{"compound": "cubic HfN (100)/tetragonal CuAlS2 (101) stack", "method": "r2SCAN+rVV10", "shortest distance across [Å]": 2.49, "interface dipole [eV]": -3.17}
{"compound": "trigonal Ta2C (10-10)/rock-salt PbPo (100) stack", "method": "r2SCAN+rVV10", "shortest distance across [Å]": 2.50, "interface dipole [eV]": -0.14}
{"compound": "P213 CoSi(110) on F-43m CdSe(110)", "method": "r2SCAN+rVV10", "shortest distance across [Å]": 2.27, "interface dipole [eV]": 0.61}
{"compound": "P21212 Pd7Se4(110) on I4/mmm TiH2(101)", "method": "r2SCAN+rVV10", "shortest distance across [Å]": 1.74}
{"compound": "I-42d SiO2(001) on P42/mnm ZnSb2O6(100)", "method": "r2SCAN+rVV10", "shortest distance across [Å]": 1.67}
{"compound": "tetragonal Sn (100)/orthorhombic Ag2SO4 (011) stack", "method": "r2SCAN+rVV10", "shortest distance across [Å]": 2.28, "interface dipole [eV]": -1.05}
{"compound": "Pn-3m SiC2N4(100) on P63/mmc InGaO3(10-12)", "method": "r2SCAN+rVV10", "shortest distance across [Å]": 1.61}
{"compound": "tetragonal Y2BiO2 (101)/trigonal MgAl2C2 (0001) stack", "method": "r2SCAN+rVV10", "shortest distance across [Å]": 1.86, "interface dipole [eV]": -0.92}
{"compound": "I4/mmm TiAl3(001) on P-421m AgYTe2(100)", "method": "r2SCAN+rVV10", "shortest distance across [Å]": 2.54, "interface dipole [eV]": -0.97}
{"compound": "monoclinic TaAs2 (20-1)/rhombohedral BaTiF6 (11-20) stack", "method": "r2SCAN+rVV10", "shortest distance across [Å]": 2.38, "interface dipole [eV]": 0.408}
{"compound": "I4/mmm WSi2(101) on P21/c TlAsS2(001)", "method": "r2SCAN+rVV10", "shortest distance across [Å]": 2.13, "interface dipole [eV]": 1.14}
{"compound": "cubic BaNbO3 (100)/spinel ZnRh2O4 (100) stack", "method": "r2SCAN+rVV10", "shortest distance across [Å]": 1.89, "interface dipole [eV]": -1.91}